Computed values

GeZr2TiO8 (Pmm2, #25)
functional: MACE-MPA-0 (machine-learned potential)
unit cell volume (Z = 1): 132.5 Å³
volume per atom: 11.04 Å³

calcium magnesium nickel oxide (Ca2MgNiO6) (P4/mmm, #123)
functional: GGA-PBEsol
volume of the conventional unit cell (Z = 1): 109.3 Å³

Mg-Ta-Pd compound MgTaPd6 (P4/mmm, #123)
functional: optB86b-vdW
cell volume V (8 atoms): 121.6 Å³
volume per atom: 15.20 Å³

CaPd2SiP (I4mm, #107)
functional: PET-OMAD-S (machine-learned potential)
volume of the conventional unit cell (10 atoms): 165.9 Å³